Calculated properties

crystal & space group & system & method & remark & result \\
\hline
InCdAgS$_{3}$ & Cm & Sn incorporated on the In sublattice, optimal growth conditions for forming the defect & r²SCAN+rVV10 with HSE06 band edges & further charges may be stable & formation energy with Fermi level at valence band top (charge +1) -0.15 eV; formation energy with Fermi level at valence band top (charge -1) 2.43 eV \\
NiAs-type BaO & P63/mmc & Ni on Ba's site, in the growth that favours it most & r²SCAN with HSE06 band edges & - & formation energy with Fermi level at valence band top (charge +1) 0.60 eV; formation energy with Fermi level at valence band top (charge 0) 1.87 eV; formation energy with Fermi level at valence band top (charge -1) 4.12 eV; formation energy with Fermi level at valence band top (charge -2) 7.52 eV \\
Ga$_{2}$Zn$_{3}$CdAg$_{2}$S$_{8}$ & P1 & Nd incorporated on the Cd sublattice, optimal growth conditions for forming the defect & r²SCAN with HSE06 band edges & - & formation energy with Fermi level at valence band top (charge +1) -0.10 eV; formation energy with Fermi level at valence band top (charge 0) 2.53 eV; formation energy with Fermi level at valence band top (charge -1) 5.38 eV \\
K2NiF4-type barium orthostannate & - & Sn-on-Ba antisite defect, optimal growth conditions for forming the defect & r²SCAN with HSE06 band edges & - & formation energy with Fermi level at valence band top (charge +1) 0.34 eV; formation energy with Fermi level at valence band top (charge 0) 1.82 eV \\
MgSeO4 & Cmcm & C on O's site, site 8g at 0.25 0.47 0.25, in equilibrium with the phases into which the crystal would decompose & r²SCAN with HSE06 band edges & - & formation energy with Fermi level at valence band top (charge +2) 1.13 eV; formation energy with Fermi level at valence band top (charge +1) 3.11 eV; formation energy with Fermi level at valence band top (charge 0) 8.07 eV; formation energy with Fermi level at valence band top (charge -1) 14.11 eV; formation energy with Fermi level at valence band top (charge -2) 19.71 eV \\
Ga$_{3}$InO$_{6}$ & Cm & Mg incorporated on the Ga sublattice, at (0.49, 0, 0.52) on Wyckoff site 2a, growth optimized to form this defect & r²SCAN with HSE06 band edges & The perfect crystal gains by a distortion that a defect or a carrier set off in another calculation, so it is probably unstable at 0 K, and these numbers are for the undistorted form & formation energy with Fermi level at valence band top (charge +2) 1.27 eV; formation energy with Fermi level at valence band top (charge 0) 1.37 eV; formation energy with Fermi level at valence band top (charge -1) 2.91 eV \\
BiMgBa$_{2}$Sb & Cmc2$_{1}$ & vacant Sb site, optimal growth conditions for forming the defect & r²SCAN+rVV10 with HSE06 band edges & further charges may be stable & formation energy with Fermi level at valence band top (charge +2) 0.11 eV; formation energy with Fermi level at valence band top (charge +1) 0.66 eV; formation energy with Fermi level at valence band top (charge 0) 1.84 eV \\
Au2O(SeO3)2 & Pba2 & interstitial Au, in equilibrium with the phases into which the crystal would decompose & r²SCAN+rVV10 with HSE06 band edges & - & formation energy with Fermi level at valence band top (charge +1) 0.07 eV; formation energy with Fermi level at valence band top (charge 0) 2.33 eV; formation energy with Fermi level at valence band top (charge -1) 5.01 eV \\
calcium scandate & Cmcm & Cl incorporated on the O sublattice, 4c site (0, 0.45, 0.25), most favorable growth conditions for this defect & r²SCAN with HSE06 band edges & further charges may be stable & formation energy with Fermi level at valence band top (charge +1) -2.08 eV \\
Hf2N2Se & P63/mmc & C on N's site, in the growth that favours it most & r²SCAN with HSE06 band edges & - & formation energy with Fermi level at valence band top (charge +3) 2.28 eV; formation energy with Fermi level at valence band top (charge +2) 2.05 eV; formation energy with Fermi level at valence band top (charge +1) 2.22 eV; formation energy with Fermi level at valence band top (charge 0) 1.96 eV; formation energy with Fermi level at valence band top (charge -1) 2.23 eV \\
ZnMoTeO6 & P21212 & Sb on Te's site, in the growth that favours it most & r²SCAN+rVV10 with HSE06 band edges & - & formation energy with Fermi level at valence band top (charge +1) -0.54 eV; formation energy with Fermi level at valence band top (charge -1) 3.41 eV \\
AlK$_{3}$P$_{2}$ & P$\bar{1}$ & S incorporated on the P sublattice, Wyckoff 2i, x = 0.41, y = 0.41, z = 0.96, growth conditions giving the defect its lowest formation energy & r²SCAN+rVV10 with HSE06 band edges & further charges may be stable & formation energy with Fermi level at valence band top (charge +1) -0.40 eV; formation energy with Fermi level at valence band top (charge 0) 0.85 eV; formation energy with Fermi level at valence band top (charge -1) 2.58 eV \\
antifluorite beryllium carbide & - & Li interstitial, optimal growth conditions for forming the defect & r²SCAN with HSE06 band edges & - & formation energy with Fermi level at valence band top (charge +1) 1.72 eV; formation energy with Fermi level at valence band top (charge 0) 3.61 eV \\
Mg4TeSe2S & P-4m2 & S on Se's site, in the growth that favours it most & r²SCAN+rVV10 with HSE06 band edges & - & formation energy with Fermi level at valence band top (charge +1) 0.13 eV; formation energy with Fermi level at valence band top (charge 0) 0.17 eV; formation energy with Fermi level at valence band top (charge -1) 3.78 eV \\
ScCuSrSe$_{2}$S & Cmcm & vacant Sc site, optimal growth conditions for forming the defect & r²SCAN with HSE06 band edges & - & formation energy with Fermi level at valence band top (charge -3) 3.54 eV \\
indium antimonide-I & - & vacant Sb site, optimal growth conditions for forming the defect & r²SCAN+rVV10 with HSE06 band edges & further charges may be stable & formation energy with Fermi level at valence band top (charge +1) 1.91 eV; formation energy with Fermi level at valence band top (charge -1) 2.71 eV \\